DFT results

Ho2 O6 S1 [C2/c], p-type transport | hybrid DFT (HSE06) | S at carrier concentration 1e+18 cm⁻³ and T = 600 K: 828 uV/K | S at carrier concentration 1e+19 cm⁻³ and T = 600 K: 629 uV/K | S at carrier concentration 1e+20 cm⁻³ and T = 600 K: 431 uV/K | S at carrier concentration 1e+21 cm⁻³ and T = 600 K: 231 uV/K